r²SCAN gives CeKF$_{5}$ (space group Immm, orthorhombic) an atomic volume of 22.6 Å³/atom. r²SCAN predicts that AlFe$_{5}$Y (space group Pnma, orthorhombic) has an electric field gradient (EFG) V$_{zz}$ at yttrium nuclei of 1.81 ×10²¹ V/m², a (V$_{xx}$ − V$_{yy}$)/V$_{zz}$ at the Y site of 0.71, an electric field gradient (EFG) V$_{zz}$ at aluminum nuclei of 0.91 ×10²¹ V/m², a (V$_{xx}$ − V$_{yy}$)/V$_{zz}$ at the Al site of 0.85, a magnitude of e²qQ/h at the Al site of 3.21 MHz and a frequency of the uppermost Al NQR line of 0.870 MHz. r²SCAN+U predicts that NbZrCrO$_{6}$ (space group P4$_{2}$nm, tetragonal) has a second-order elastic constant C$_{11}$ of 274 GPa, a second-order elastic constant C$_{12}$ of 190 GPa, a second-order elastic constant C$_{13}$ of 154 GPa, a second-order elastic constant C$_{33}$ of 453 GPa, a second-order elastic constant C$_{44}$ of 102 GPa and a second-order elastic constant C$_{66}$ of 209 GPa. r²SCAN+rVV10 shifted to the HSE06 gap predicts that C14H10Cl2N2 (space group P21/c) has a refractive index n along [100] at λ = 589 nm of 1.67, a c-axis refractive index at 589 nm of 2.35 and a refractive index along the b axis at 589 nm of 2.40. r²SCAN gives Al$_{2}$AsSb (space group R3m, rhombohedral) (+1% strain applied along the [0001] axis) a unit-cell parameter a of 4.184 angstrom, a unit-cell parameter c of 20.80 angstrom, a mass per unit volume of 3.960 g/cm^3, a ⟨d$_{NN}$⟩ of 2.526 angstrom, a shortest Sb–X distance (X in the first shell) of 2.619 angstrom and a maximum distance from Sb to its first-shell neighbors of 2.683 angstrom. r²SCAN+D3(BJ) gives Mo$_{3}$S$_{3}$Se$_{2}$Te (space group Cm, monoclinic) (+1.5% (001) biaxial strain, out-of-plane dimension fixed) a softest optical mode frequency at q = 0 (negative if unstable) of 93.17 cm^-1. r²SCAN gives TiHfO$_{4}$ (space group I4$_{1}$md, tetragonal) a cohesive energy including spin-orbit coupling of 7.18 eV per atom. rMS-RPBEl gives GaAl$_{2}$WTi$_{2}$ (space group C2/m, monoclinic) an atomic volume of 16.2 Å³/atom. GGA-PBEsol predicts that NaICl$_{2}$ (space group P6$_{3}$/mmc, hexagonal) has a hole effective mass (harmonic mean over directions) of 1.238 m_e, an elastic stiffness constant C$_{11}$ of 16.26 GPa, an elastic stiffness constant C$_{12}$ of 7.84 GPa, an elastic stiffness constant C$_{13}$ of 13.90 GPa and an elastic stiffness constant C$_{33}$ of 56.52 GPa. optB88-vdW predicts that ZnCdTl$_{2}$F$_{6}$ (space group P4/mmm, tetragonal) has a softest optical mode frequency at q = 0 (negative if unstable) of -27.00 cm^-1. HSEsol gives CrCl$_{2}$ (space group Pnnm, orthorhombic) a calculated smallest valence-to-conduction band separation at the same k-point of 3.58 eV. HSE predicts that YbKSiS$_{4}$ (space group P2$_{1}$, monoclinic) has a magnitude of the largest Yb magnetic moment within atomic spheres of 0.96 Bohr magnetons.